Simulation summary

FeV2 [P-3m1] (at 2.5 GPa) was studied in PBEsol+DMFT, where its maximum PM-phase persistent d-shell moment equals 0.188 Bohr magnetons, its largest equal-time local magnetic moment of any d shell equals 1.864 Bohr magnetons and its mass enhancement factor equals 1.285.
Within PBEsol+DMFT, a neutral Sc vacancy in ScMnAlS4 [Imma] (28-atom cell) is found to have a maximum PM-phase persistent d-shell moment of 4.323 Bohr magnetons and a largest equal-time local magnetic moment of any d shell of 4.406 Bohr magnetons.
Within PBEsol+DMFT, BiGaCo2Nb2 [I-42d] is found to have a maximum PM-phase persistent d-shell moment of 0.041 Bohr magnetons and a largest equal-time local magnetic moment of any d shell of 1.737 Bohr magnetons.
VLiTe2 [P6_3/mmc] (on the lattice of LiNbTe2) was studied in PBEsol+DMFT, where its maximum PM-phase persistent d-shell moment equals 0.718 Bohr magnetons and its largest equal-time local magnetic moment of any d shell equals 2.177 Bohr magnetons.
Within PBEsol+DMFT, NiNb4P [P4/mcc] is found to have a maximum PM-phase persistent d-shell moment of 0.055 Bohr magnetons, a largest equal-time local magnetic moment of any d shell of 1.742 Bohr magnetons and a mass enhancement factor of 1.138.
A neutral missing Ta atom (Va_Ta) in Fe3V2Ta [P4/mmm] (24-atom cell) was studied in PBEsol+DMFT, where its maximum PM-phase persistent d-shell moment equals 0.550 Bohr magnetons and its largest equal-time local magnetic moment of any d shell equals 1.869 Bohr magnetons.
CuNiZrSi2 [I-4m2] was studied in PBEsol+DMFT, where its maximum PM-phase persistent d-shell moment equals 0.029 Bohr magnetons, its largest equal-time local magnetic moment of any d shell equals 0.950 Bohr magnetons and its mass enhancement factor equals 1.057.
Within PBEsol+DMFT, Co8N [Fm-3m] (on the lattice of Mn8N) is found to have a maximum PM-phase persistent d-shell moment of 1.881 Bohr magnetons and a largest equal-time local magnetic moment of any d shell of 1.978 Bohr magnetons.
Au2Ti [I4/mmm] (+0.8% uniaxial strain along [100]) was studied in PBEsol+DMFT, where its maximum PM-phase persistent d-shell moment equals 0.421 Bohr magnetons, its largest equal-time local magnetic moment of any d shell equals 1.687 Bohr magnetons and its mass enhancement factor equals 1.484.
Within PBEsol+DMFT, AuPdVTa5 [Pmm2] (1 + 1 superlattice) is found to have a maximum PM-phase persistent d-shell moment of 0.967 Bohr magnetons, a largest equal-time local magnetic moment of any d shell of 2.078 Bohr magnetons and a mass enhancement factor of 1.373.
Within PBEsol+DMFT, Mg6CrNiO8 [P4/mmm] is found to have a maximum PM-phase persistent d-shell moment of 3.856 Bohr magnetons and a largest equal-time local magnetic moment of any d shell of 3.919 Bohr magnetons.
Within PBEsol+DMFT, Fe2Ba3O8 [R-3m] is found to have a maximum PM-phase persistent d-shell moment of 0.968 Bohr magnetons and a largest equal-time local magnetic moment of any d shell of 1.748 Bohr magnetons.
TiMg2O4 [P-3m1] was studied in PBEsol+DMFT, where its maximum PM-phase persistent d-shell moment equals 0.000 Bohr magnetons and its largest equal-time local magnetic moment of any d shell equals 1.225 Bohr magnetons.
Within PBEsol+DMFT, CaNiN [P4/mmm] is found to have a maximum PM-phase persistent d-shell moment of 0.162 Bohr magnetons, a largest equal-time local magnetic moment of any d shell of 1.024 Bohr magnetons and a mass enhancement factor of 1.476.
Within PBEsol+DMFT, WNi [Pm-3m] is found to have a maximum PM-phase persistent d-shell moment of 0.094 Bohr magnetons, a largest equal-time local magnetic moment of any d shell of 1.059 Bohr magnetons and a mass enhancement factor of 1.175.
The (11-20) surface of MoCoNi [P3m1] (3.9 Å film) was studied in PBEsol+DMFT, where its maximum PM-phase persistent d-shell moment equals 0.851 Bohr magnetons, its largest equal-time local magnetic moment of any d shell equals 1.823 Bohr magnetons and its mass enhancement factor equals 2.083.
Pb3SnZn2Rh8Fe2 [I4/mmm] (-0.8% uniaxial strain along [001]) was studied in PBEsol+DMFT, where its maximum PM-phase persistent d-shell moment equals 2.889 Bohr magnetons and its largest equal-time local magnetic moment of any d shell equals 3.005 Bohr magnetons.
A neutral Rh antisite on the Nb site (Rh_Nb) in Ni4RhNb [F-43m] (24-atom cell) was studied in PBEsol+DMFT, where its maximum PM-phase persistent d-shell moment equals 0.197 Bohr magnetons and its largest equal-time local magnetic moment of any d shell equals 1.745 Bohr magnetons.
Within PBEsol+DMFT, InAg2PdCo [P3m1] (+2.4% biaxial strain in the (0001) plane) is found to have a maximum PM-phase persistent d-shell moment of 1.909 Bohr magnetons and a largest equal-time local magnetic moment of any d shell of 1.978 Bohr magnetons.
V2CuSe4 [C2/m] was studied in PBEsol+DMFT, where its maximum PM-phase persistent d-shell moment equals 0.826 Bohr magnetons, its largest equal-time local magnetic moment of any d shell equals 1.997 Bohr magnetons and its mass enhancement factor equals 1.776.
Within PBEsol+DMFT, NbCs3O8 [I-42m] is found to have a maximum PM-phase persistent d-shell moment of 0.000 Bohr magnetons and a largest equal-time local magnetic moment of any d shell of 1.301 Bohr magnetons.
Within PBEsol+DMFT, HfZrTi2Fe2Ru2 [P-4m2] is found to have a maximum PM-phase persistent d-shell moment of 0.182 Bohr magnetons, a largest equal-time local magnetic moment of any d shell of 1.697 Bohr magnetons and a mass enhancement factor of 1.277.
a (101)-oriented AlCr5 surface [P4/mmm] (8.2 Å film) was studied in PBEsol+DMFT, where its maximum PM-phase persistent d-shell moment equals 4.415 Bohr magnetons and its largest equal-time local magnetic moment of any d shell equals 4.494 Bohr magnetons.
MoV2S6 [R-3] was studied in PBEsol+DMFT, where its maximum PM-phase persistent d-shell moment equals 0.358 Bohr magnetons, its largest equal-time local magnetic moment of any d shell equals 1.846 Bohr magnetons and its mass enhancement factor equals 1.306.
Within PBEsol+DMFT, PdTeO3 [P2_1/m] is found to have a maximum PM-phase persistent d-shell moment of 0.000 Bohr magnetons and a largest equal-time local magnetic moment of any d shell of 0.800 Bohr magnetons.
Al3Ga2NiLu3 [P-62m] was studied in PBEsol+DMFT, where its maximum PM-phase persistent d-shell moment equals 0.026 Bohr magnetons, its largest equal-time local magnetic moment of any d shell equals 1.005 Bohr magnetons and its mass enhancement factor equals 1.029.
Within PBEsol+DMFT, Co2AlGa2 [P-3m1] (on the lattice of Co2AlSi2) is found to have a maximum PM-phase persistent d-shell moment of 0.153 Bohr magnetons, a largest equal-time local magnetic moment of any d shell of 1.317 Bohr magnetons and a mass enhancement factor of 1.321.
Within PBEsol+DMFT, CrB-type VB is found to have a maximum PM-phase persistent d-shell moment of 0.050 Bohr magnetons, a largest equal-time local magnetic moment of any d shell of 1.760 Bohr magnetons and a mass enhancement factor of 1.173.
NiHf5 [P4/mmm] was studied in PBEsol+DMFT, where its maximum PM-phase persistent d-shell moment equals 0.107 Bohr magnetons, its largest equal-time local magnetic moment of any d shell equals 1.037 Bohr magnetons and its mass enhancement factor equals 1.060.
Pt3Al3Co2Rh4 [Cmmm] (1 + 1 superlattice) was studied in PBEsol+DMFT, where its maximum PM-phase persistent d-shell moment equals 0.968 Bohr magnetons, its largest equal-time local magnetic moment of any d shell equals 1.659 Bohr magnetons and its mass enhancement factor equals 1.692.
NiAlW2 [Pmm2] was studied in PBEsol+DMFT, where its maximum PM-phase persistent d-shell moment equals 0.150 Bohr magnetons, its largest equal-time local magnetic moment of any d shell equals 1.047 Bohr magnetons and its mass enhancement factor equals 1.202.
A neutral Fe antisite on the Hf site (Fe_Hf) in AlFe2Hf [P4/mmm] (32-atom cell) was studied in PBEsol+DMFT, where its maximum PM-phase persistent d-shell moment equals 2.150 Bohr magnetons and its largest equal-time local magnetic moment of any d shell equals 2.512 Bohr magnetons.